First-principles data

compound	space group	case	theory	remark	result
Ba2CaMoO6	Fm-3m	-	DFT-r2SCAN	-	magnetization M 0.00 Bohr magnetons per atom
Sr2BiH	P4/nmm	-	r2SCAN shifted to the HSE06 gap + SOC	-	refractive index in the long-wavelength limit 2.94; ε_inf 8.65; 589 nm refractive index 3.80; Δn(λ → ∞) 0.041; birefringence at 589 nm 0.071; direct absorption onset at α = 1 μm⁻¹ 1.25 eV
InTaO3	C2/m	-	DFT-HSE06	-	computed electronic band gap 2.50 eV
Sr3Sn2Si2	Immm	-	DFT-r2SCAN	-	Fermi-level DOS projected onto Sr 4d orbitals (per eV per Sr atom) 0.54; Fermi-level DOS projected onto Sn 5s orbitals (per eV per Sn atom) 0.051; Fermi-level DOS projected onto Sn 5p orbitals (per eV per Sn atom) 0.27; Fermi-level DOS projected onto Si 3p orbitals (per eV per Si atom) 0.44
LiBaTiF6	C2/c	-	r2SCAN+U shifted to the HSE06 gap	-	direct absorption onset at α = 1 μm⁻¹ 8.06 eV; computed excess of the optical onset over the energy gap 4.71 eV; direct absorption onset at α = 10 μm⁻¹ 8.29 eV; α_direct at λ = 589 nm 0.00 per μm; ideal solar cell efficiency η (thickness L = 0.5 μm, direct absorption) 0.1 %
Sr2PtGa3	Pmm2	-	DFT-r2SCAN	-	incompressibility 52 GPa
Rh4ZnAl3	Pmmm	-	DFT-r2SCAN	-	ħω_p 4.50 eV; root-mean-square Fermi velocity 7.43 ×10⁵ m/s; bulk resistivity × electron mean free path 21.2 ×10⁻¹⁶ Ω m²; ħω_p,min 4.30 eV; ωp,max 4.68 eV; electrical resistivity times electron mean free path (ρ·λ) for transport along the best axis 18.7 ×10⁻¹⁶ Ω m²
InGa2V3C3Ge3	-	sheet	MS2	-	N(E) within ~0.4 eV of EF 0.509 states/eV per atom
CsLiHgS2	Cmme	-	r2SCAN+rVV10 with HSE06 band edges	-	p-type pinning energy E_pin(p) − E_VBM 0.79 eV; EC − EF at the n-type dopability limit 1.27 eV
CsBaCO3F	P-6m2	-	DFT-r2SCAN	without LO-TO splitting	highest phonon wavenumber at q = 0 (without LO–TO splitting) 1418 1/cm
FePt2Pd2Ni3	P2/m	-	DFT-r2SCAN	-	incompressibility 201 GPa
Ba2Pd2Ga	Immm	-	DFT-r2SCAN	-	Re(ε) at 633 nm -1.5; ε″(633 nm) 13